DFT-r2SCAN run on Sc2IrAuGa4 (space group Amm2, #38) finished: calculated Eg^SOC = 0.00 eV
DFT-r2SCAN run on Fe2Al2SiTe2 (space group R-3m, #166) finished: elastic shear modulus = 19 GPa, modulus of elasticity in tension = 48 GPa
r²SCAN+rVV10 run on HfBeB (space group P-6m2, #187) finished: degree of current spin polarization (negative when minority-spin dominated) = 0.00 %, Fermi velocity (RMS average) = 7.34 10⁵ m/s, smallest principal value of the plasma frequency tensor = 5.81 eV, ρλ product = 9.7 10⁻¹⁶ Ω m², minimum ρλ over the transport axes = 9.5 10⁻¹⁶ Ω m², resistivity–mean free path product along the least favorable axis = 10.3 10⁻¹⁶ Ω m²
rVV10 run on C5H4Br2OS2 (space group C2/c, #15), under an applied pressure of 3 GPa finished: electron effective mass = 0.90 m0
DFT-PBEsol run on Pb3ZnSe4 (space group I-42m), on the lattice of Hg3ZnSe4 finished: lowest Γ-point phonon frequency excluding acoustic modes (imaginary reported as negative) = -79.57 cm^-1
DFT-HSE06 run on ordered Ba0.25Sr0.75O (space group Pm-3m, #221), -1% (001) biaxial strain (remark: without LO-TO splitting) finished: top zone-centre optical mode = 314 cm^-1
DFT-r2SCAN run on ferroelectric LiTaO3 (space group R3c), Bi substituting for Li, 12.5% Bi (remark: doubtful: the moment doesn't fit the electron count, so bands are partly filled on this k-mesh) finished: total magnetization of the cell = 0.667 μB, largest local magnetic moment (spin contribution) = 0.068 μB
DFT-HSE06 run on K9Fe2O7 (space group P213, #198) finished: calculated band-gap energy = 3.1 eV
DFT-r2SCAN run on HgMn(SCN)4 (space group I-4, #82) finished: energy separation to the next valence band of the same spin = 0.18 eV
DFT-r2SCAN run on Sm3NiSi2 (space group Pnma, #62) finished: plasma frequency = 1.33 eV, √⟨v_F²⟩ = 2.00 ×10⁵ m/s, ρ0λ product = 61.1 ×10⁻¹⁶ Ω m², lowest plasma frequency ωp = 1.02 eV, maximum Drude plasma frequency = 1.70 eV, product of resistivity and electron mean free path along the most favourable axis = 39.3 ×10⁻¹⁶ Ω m²
r²SCAN with HSE06 band edges run on TiGeO4 (space group Cmmm, #65), native Ti interstitial (remark: further charges may be stable) finished: Ec − ε(3+/4+) = 0.24 eV
DFT-HSE06 run on Na3FeIn2O6 (space group C2/m) finished: calculated band-gap energy = 3.6 eV
DFT-r2SCAN run on Sc5MgCo4(1 0 1) slab (space group P4/mmm, #123), top layer Co, then Sc and Co finished: work function Φ = 3.6 eV
r²SCAN+rVV10 with HSE06 band edges run on Ba2SiSe4 (space group P21/m, #11), Al dopant on a Si site (remark: further charges may be stable) finished: free-to-bound emission linewidth at 300 K (electron capture in charge state 0) = 0.41 eV
r²SCAN+U run on CaMnO2 (space group Pmmn, #59) finished: vibrational free energy F_vib at T = 50 K = 52 meV atom⁻¹, vibrational free energy F_vib at T = 100 K = 51 meV atom⁻¹, vibrational free energy F_vib at T = 200 K = 41 meV atom⁻¹, vibrational free energy F_vib at T = 298 K = 23 meV atom⁻¹, vibrational free energy F_vib at T = 600 K = -73 meV atom⁻¹, vibrational free energy F_vib at T = 1000 K = -258 meV atom⁻¹
r²SCAN+SOC run on BaRh3B2 (space group P6/mmm, #191), +2% (0001) biaxial strain finished: V/N = 15 Å^3/atom
DFT-HSE06 run on Li2InGaTe4 (space group I-4) finished: calculated smallest direct band-gap energy Eg,dir = 2.47 eV, calculated Eg^SOC = 2.18 eV, calculated lowest direct bandgap including spin-orbit interaction = 2.18 eV
r²SCAN with spin–orbit coupling run on Ba3ZnPtO6 (space group R-3c, #167), CB electrons (remark: The electrons are so heavy that they may hop rather than move in bands, which the calculation assumes) finished: Seebeck coefficient S at T = 300 K and doping concentration 1e+18 cm⁻³ = -768 μV K⁻¹, Seebeck coefficient S at T = 300 K and doping concentration 1e+19 cm⁻³ = -569 μV K⁻¹, Seebeck coefficient S at T = 300 K and doping concentration 1e+20 cm⁻³ = -372 μV K⁻¹, Seebeck coefficient S at T = 300 K and doping concentration 1e+21 cm⁻³ = -183 μV K⁻¹
vdW-DF2 run on Ti2Ru4PtAl3(11-20) slab (space group R3m, #160), 8.5 Å slab finished: mean density of states in a window of roughly ±0.2 eV centred on EF = 0.629 states/eV per atom
DFT-HSE06 run on ZnAl2HfN4 (space group I-42m, #121) finished: lowest Γ-point phonon frequency excluding acoustic modes (imaginary reported as negative) = 170.1 cm^-1
DFT-r2SCAN run on tetragonal ZrOS (space group P4/nmm) finished: κL along the highest-κ direction at 300 K (r2SCAN, BTE) = 19.02 W/m·K
MACE-MPA-0 (machine-learned potential) run on ordered GeAs0.25P0.75 (space group I4mm, #107), under an applied pressure of 9 GPa finished: V/N = 18 Å^3/atom
r²SCAN+rVV10 run on La2Pt2Te (space group P4/mbm, #127) finished: Fermi-level DOS projected onto La 5d orbitals (per eV per La atom) = 0.33, Fermi-level DOS projected onto La 4f orbitals (per eV per La atom) = 0.049, Fermi-level DOS projected onto Pt 5d orbitals (per eV per Pt atom) = 0.088, Fermi-level DOS projected onto Te 5s orbitals (per eV per Te atom) = 0.019, Fermi-level DOS projected onto Te 5p orbitals (per eV per Te atom) = 0.15
HSE06 with independent particles, at long wavelengths run on Na2MnTeO6 (space group R3, #146) finished: static-limit birefringence Δn(0) at the HSE06 independent-particle level = 0.139, long-wavelength refractive index (HSE06-IPA) = 1.92